Calculated properties

compound	symmetry	theory	conventional cell volume [Å³]	number of atoms in the cell	volume per atom [Å³]
Li2PtSn	F-43m	r2SCAN	250.7	16	15.67